First-principles data

With DFT (PBEsol), we obtain for Sc₃Sn₅ (space group P-62m, hexagonal) a unit-cell volume (8 atoms) of 187.7 Å³ and a volume per atom of 23.46 Å³.

With DFT (r2SCAN), we obtain for Ba₆Zn₅In (space group Cmmm, orthorhombic) a unit-cell volume (Z = 2) of 835.7 Å³.

Calculations on Ti₂Cu₇ (space group C2/m, monoclinic) with EAM (force field) yield a unit-cell volume of 238.6 Å³, a number of formula units Z of 2 and a volume per atom of 13.26 Å³.

With DFT (PBEsol), we obtain for ZrS (space group P4/nmm, tetragonal) a unit-cell volume of 69.15 Å³ and a number of formula units Z of 2.